DFT results

Q: What does DFT-r2SCAN give for Ca2ScZn3 (Cmmm)?
A: The CIE L* is 75, the a* is 3, the CIE b* is -3 and the colour coordinate C* (CIELAB) is 4.

Q: What does DFT-r2SCAN give for Zr2CP (P63/mmc, #194)?
A: The CIE L* is 70, the a* is 2, the CIE b* is -4 and the colour coordinate C* (CIELAB) is 5.

Task: estimate the r2SCAN+rVV10 result for YbCd2Sb2 (P-3m1).
Answer: CIE L* 72, a* -3, CIE b* -6 and colour coordinate C* (CIELAB) 6

Q: What does DFT-r2SCAN give for perovskite-type Rh3LaB?
A: The CIE L* is 79, the a* is -1, the CIE b* is 2 and the colour coordinate C* (CIELAB) is 2.

Q: What does DFT-r2SCAN give for intermetallic Sc5Pt4Au (P4/mmm, #123)?
A: The CIE L* is 74, the a* is 4, the CIE b* is 39 and the colour coordinate C* (CIELAB) is 39.

Task: estimate the DFT-r2SCAN result for intermetallic Sc2Zn16Ga (R3m, #160).
Answer: CIE L* 82, a* 0.00, CIE b* -4 and colour coordinate C* (CIELAB) 4

Task: estimate the DFT-r2SCAN result for CaAuGaAl (C2/m).
Answer: CIE L* 79, a* 2, CIE b* -1 and colour coordinate C* (CIELAB) 2

Task: estimate the DFT-r2SCAN result for Rh6B2P (C2/m).
Answer: CIE L* 79, a* 1, CIE b* 10 and colour coordinate C* (CIELAB) 10